TeO3 (space group No. 167) by DFT (r2SCAN) → density 6.32 g/cm³, energy above competing phases -52 meV/atom, cohesive energy 3.63 eV/atom [experiment: density = 5.07 g/cm³]
La4Hf3O12 (space group P-1) by r2SCAN shifted to the HSE06 gap → refractive index at long wavelengths 2.01, electronic permittivity 4.04, refractive index at 589 nm 2.04, birefringence at long wavelengths 0.034, birefringence at 589 nm 0.036, Abbe number 43
monoclinic Gd2WO6 by DFT (r2SCAN) → volume 13 Å³ per atom
Ag3Bi3SnSe8 (space group No. 166) by r2SCAN+rVV10 → states at Fermi level with spin-orbit coupling 0.015 per eV per atom